LiSbS (P2_1/m, No. 11) by N12 -> unit cell volume (Z = 2) 136.9 Å³, volume per atom 22.81 Å³
Ti (Im-3m, No. 229) by PET-MAD-S 1.6 (machine-learned potential) -> unit cell volume 34.64 Å³, number of atoms in the cell 2, volume per atom 17.32 Å³